Calculated properties

formula	symmetry	functional	unit-cell volume [Å³]	number of formula units Z
Y₄NiCu₃Si₄	Pm	r²SCAN	212.4	1